First-principles data

| compound | method | remark | result |
|---|---|---|---|
| PtTe2 on GaS | r2SCAN+rVV10 with HSE06 band edges | this method failed a lab check: barrier for holes | valence band offset ΔE<sub>v</sub> (positive if lower in PtTe<sub>2</sub>) -2.295 eV |
| Mo<sub>x</sub>W<sub>1−x</sub>Te<sub>2</sub> (x = 0.25)/MoSTe bilayer | r2SCAN+rVV10 with HSE06 band edges | this method failed a lab check: barrier for holes | valence band offset ΔE<sub>v</sub> (positive if lower in Mo<sub>0.25</sub>W<sub>0.75</sub>Te<sub>2</sub>) 0.053 eV |
| MoSi<sub>2</sub>N<sub>4</sub>/MoSTe bilayer | r2SCAN+rVV10 with HSE06 band edges | this method failed a lab check: barrier for holes | valence band offset ΔE<sub>v</sub> (positive if lower in MoSi<sub>2</sub>N<sub>4</sub>) 1.29 eV |